Computed values

tetragonal ReGaAl in I4mm | DFT-r2SCAN | total spin moment: 0.8 μB per formula unit
orthorhombic Be(OH)F in Ima2 | DFT-r2SCAN | total spin moment: 0.00 μB per formula unit
orthorhombic La$_4$SnCBi in Cmcm | DFT-r2SCAN | total spin moment: 0.47 μB per formula unit
tetragonal K$_2$Mn$_4$Zn$_2$O$_7$ in P4$_2$/mnm | PBE+U | total spin moment: 0.00 μB per formula unit
HfCu2Si2 in Cmcm | DFT-r2SCAN | total spin moment: 0.00 μB per formula unit
L10 PtFe | DFT-PBE | total spin moment: 3.22 μB per formula unit
Nb3Ga2 in P4/mbm | DFT-r2SCAN | total spin moment: 0.00 μB per formula unit
monoclinic NaLiMn$_2$S$_4$ in Pm | DFT-PBEsol (remark: another spin order may be lower) | total spin moment: 8.0 μB per formula unit
Hf5Ga3Si in P63/mcm | DFT-r2SCAN | total spin moment: 0.00 μB per formula unit
Pd2Co3Ni2 in R3m | DFT-PBEsol (remark: another spin order may be lower) | total spin moment: 7.30 μB per formula unit
monoclinic Mn$_4$CdO$_8$ in C2/m | revPBE (remark: another spin order may be lower) | total spin moment: 1.58 μB per formula unit
rhombohedral La$_2$MnFeO$_6$ in R$\bar{3}$ | DFT (LDA) | total spin moment: 0.11 μB per formula unit